DFT results

* Ga3O3N (P1): r2SCAN r2SCAN gap without the coupling 1.65 eV